Simulation summary

Compound & Symmetry & Functional & Electron DOS mass [m_e] & Smallest splitting between the lowest and next conduction bands near the conduction band minimum [eV] & Electron effective mass in the lightest direction [m_e] & Energy separation to the next conduction band at the CBM [eV] & Density of states effective mass of holes m$_{dh}$ [m_e] & Smallest separation ΔE$_{min}$ to the next band for near-edge hole states [eV] \\
\hline
MnBr$_{2}$ & P-3m1 & r2SCAN+U+rVV10 & 5.77 & 0.82 & 1.04 & 0.97 & 4.97 & 0.00 \\